* B2NP [P-6m2]: rev-vdW-DF2 cell volume 49.38 Å³, number of atoms in the cell 4
* AgCu₂Ga [F-43m, no. 216]: PBE cell volume (Z = 4) 229.6 Å³
* MgNi₆In₅ [C2/m, no. 12]: SevenNet-l3i5 (machine-learned potential) cell volume (Z = 2) 368.1 Å³
* TaSn [Cmmm, no. 65]: PBEsol volume of the unit cell (Z = 6) 271.1 Å³, volume per atom 22.59 Å³